First-principles data

| compound | space group | case | theory | remark | midgap formation energy [eV] |
|---|---|---|---|---|---|
| orthorhombic RuGa2 | Fddd, no. 70 | point defect v_Ga, in the growth that favours it most | r²SCAN with HSE06 band edges | - | 0.15 |
| monoclinic Sr2In2O5 | C2/m, no. 12 | point defect Sn_In, in the growth that favours it most | r²SCAN with HSE06 band edges | - | -0.63 |
| pseudocubic Si3P4 | P-43m, no. 215 | point defect S_P, in the growth that favours it most | r²SCAN with HSE06 band edges | further charges may be stable | 0.63 |
| Ag6SiO4(SeO4) | I41/amd | F on O's site, site 16h at 0 0.06 0.82, in equilibrium with the phases into which the crystal would decompose | r²SCAN with HSE06 band edges | further charges may be stable | 0.93 |
| beta-SnSe | - | point defect v_Se, in the growth that favours it most | r²SCAN+rVV10 with HSE06 band edges | further charges may be stable; By its imaginary polar vibration the perfect crystal would distort at 0 K, and these numbers are for the undistorted form | 1.26 |
| triclinic Ag10Si3S11 | P-1, no. 2 | point defect Cl_S, site 2i at 0.47 0.5 0.16, in the growth that favours it most | r²SCAN with HSE06 band edges | - | 0.89 |
| tetragonal InGaN2 | I-42d, no. 122 | point defect Mg_Ga, in equilibrium with the phases into which the crystal would decompose | r²SCAN with HSE06 band edges | - | 1.22 |
| rhombohedral ZnGaAsS | R3m, no. 160 | point defect N_S, in the growth that favours it most | r²SCAN with HSE06 band edges | - | 0.80 |